First-principles data

Na8Ag3Cd (space group P422) was studied in r2SCAN+rVV10, where its atomic volume equals 27 Å^3/atom.

Within r2SCAN+U, YbV2O6 (space group C2/m) (remark: One structure of this formula that might lie lower, YbV2O6 (structure by analogy, space group Pnma, with 36 atoms in its primitive cell), went uncalculated, so the energy above the hull may be too low) is found to have an energy above hull (E_hull) of 60 meV atom⁻¹.

Within r2SCAN+rVV10 with HSE06 band edges, the antimonene/InSe vdW heterojunction (remark: this method failed a lab check: barrier for holes) is found to have a valence band offset E_v(bottom layer) − E_v(top layer) of -1.495 eV.

Within HSE, cobalt replacing lithium in Li4Ta3NbO12 (space group R3) (on the 3a site, fractional coordinates 0, 0, 0.75) (remark: further charges may be stable) is found to have a (+1/0) thermodynamic transition level above the valence band edge of 4.41 eV and a (+1/0) thermodynamic transition level below the conduction band edge of 0.77 eV.

Within r2SCAN+rVV10 with HSE06 band edges, the Te (10-10)/AgAlO2 (10-10) heterojunction is found to have a valence band offset E_v(film) − E_v(substrate) of 1.60 eV and a conduction band offset E_c(film) − E_c(substrate) of -0.87 eV.

Within RS-DDH, Si3GeC6 (space group Cm) is found to have a calculated lowest direct band-gap energy E_dir of 1.788 eV.

A cadmium-on-cesium antisite defect in CsHoCdTe3 (space group Cmcm) was studied in r2SCAN+rVV10 with HSE06 band edges, where its number of unpaired electrons in the +1 charge state equals 0.00, its number of unpaired electrons in the 0 charge state equals 1 and its number of unpaired electrons in the -1 charge state equals 0.00.

MnSnF6 (space group P312) was studied in r2SCAN+U, where its mean Mn spin moment together with the spin it induces in its surroundings equals 5 μB.

MgMnF6 (space group Fm-3m) (90° spin spiral) was studied in LDA, where its magnetization M equals 0.0 Bohr magnetons per atom.

Within r2SCAN shifted to the HSE06 gap, AcMgOsO6 (space group P312) is found to have a n(0) of 2.87, a high-frequency dielectric constant of 8.26, a double refraction at long wavelengths of 0.574, a Δn(589 nm) of 1.575 and a threshold energy for direct absorption of 1 per micrometer of 1.31 eV.

Within r2SCAN+rVV10, NaLi2TlI4 (space group I-42m) is found to have a mean Bader basin volume V_Bader of Na of 11.4 Å3, a mean Bader basin volume V_Bader of Li of 4.3 Å3, a mean Bader basin volume V_Bader of Tl of 38.2 Å3 and a mean Bader basin volume V_Bader of I of 61.1 Å3.

pyrochlore manganese pyroantimonate was studied in r2SCAN+U, where its average second-order on-site IFC of Mn atoms equals 72 N/m, its average second-order on-site IFC of Sb atoms equals 643 N/m and its average second-order on-site IFC of O atoms equals 236 N/m.

Ru4Al (space group I4/m) was studied in LDA, where its calculated VBM–CBM gap equals 0.0 eV.

Ti3IrCu2 (space group Cmmm) was studied in r²SCAN, where its calculated VBM–CBM gap equals 0.0 eV.

Within r2SCAN shifted to the HSE06 gap, Ba3CaRuO6 (space group R-3c) is found to have a calculated absorption onset energy minus bandgap of 0.14 eV, a threshold energy for direct absorption of 10 per micrometer of 4.10 eV, a direct-transition absorption coefficient α(589 nm) of 0.95 per μm and an ideal PCE at 0.5 μm absorber thickness (direct transitions only) of 9.0 %.

1L TiS3 contacted by Co (0001) was studied in r2SCAN+rVV10 (remark: the sheet didn't stay whole), where its unrelaxed interfacial cleavage energy equals 2.41 J m⁻², its interfacial separation d_int equals 1.97 Å, its contact work function equals 5.06 eV and its vacuum level with the sheet relative to that without it equals -0.0827 eV.